r2SCAN+rVV10 predicts that silicon monosulfide (SiS) (No. 36) has an elastic constant (C44) of 9.9 GPa, an elastic constant (C55) of 16.9 GPa and an elastic constant (C66) of 18.5 GPa.
LDA predicts that ZnMg2S3 (No. 156) has an energy of formation of -1.30 eV/atom.